Calculated properties

Compound	Symmetry	System	Method	Donor level below the CBM (DD-RSH-CAM) [eV]	DD-RSH-CAM acceptor transition level of the defect relative to the valence band maximum [eV]	DD-RSH-CAM energy separation between the deepest anion vacancy level and the nearer band edge [eV]
Li₃In₃GeTe₄Se₄	No. 81	vacant Se site (Va_Se)	the study of a defect in DD-RSH-CAM (with r2SCAN+rVV10's lattice and size correction)	2.30	2.29	0.89